First-principles data

When Ba4ZnIn in P4/mmm is calculated with r²SCAN+rVV10, the ρλ along the worst axis is 136 ×10⁻¹⁶ Ω m² and the current spin polarization is -5 %. We ran r2SCAN on Mg3Pd in P6_3/mmc and found that its ρλ along the worst axis is 10.2 ×10⁻¹⁶ Ω m². When Ca3Ga3Al in C2/m is calculated with r2SCAN, the ρλ along the worst axis is 42.9 ×10⁻¹⁶ Ω m². We ran r2SCAN on ErNiB4 in Pbam and found that its ρλ along the worst axis is 34.9 ×10⁻¹⁶ Ω m². When Y2ScGa in P4/mmm is calculated with r2SCAN, the ρλ along the worst axis is 64.4 ×10⁻¹⁶ Ω m². When Ca3Ni2Cu2Sb4 in P-3m1 is calculated with r2SCAN, the ρλ along the worst axis is 364 ×10⁻¹⁶ Ω m². When BaCa3Rh in P63/mmc is calculated with r2SCAN, the ρλ along the worst axis is 63.2 ×10⁻¹⁶ Ω m² and the current spin polarization is -20 %. When Sr2Pt3InSn4 in P-4m2 is calculated with r2SCAN, the ρλ along the worst axis is 25.8 ×10⁻¹⁶ Ω m². When Sr4PtAu in P4/mmm is calculated with r2SCAN, the ρλ along the worst axis is 25.6 ×10⁻¹⁶ Ω m². We ran r2SCAN on Cu18Ga in R-3 and found that its ρλ along the worst axis is 9.37 ×10⁻¹⁶ Ω m². When Sn4SeS5 in C2/m is calculated with r²SCAN+rVV10, the ρλ along the worst axis is 159 ×10⁻¹⁶ Ω m². When Ti2PdCu in P4/mmm is calculated with r2SCAN, the ρλ along the worst axis is 8.88 ×10⁻¹⁶ Ω m². When HfNb2Te4Se2 in P3m1 is calculated with r²SCAN+rVV10, the ρλ along the worst axis is 478 ×10⁻¹⁶ Ω m² and the current spin polarization is -11 %. We ran r2SCAN on HfIrPdZn in I-4m2 and found that its ρλ along the worst axis is 48.5 ×10⁻¹⁶ Ω m². We ran r2SCAN on Mn2Ge in P-62m and found that its ρλ along the worst axis is 28.9 ×10⁻¹⁶ Ω m² and its current spin polarization is 31 %. When Y3Cu3Ga in C2/m is calculated with r2SCAN, the ρλ along the worst axis is 32.5 ×10⁻¹⁶ Ω m².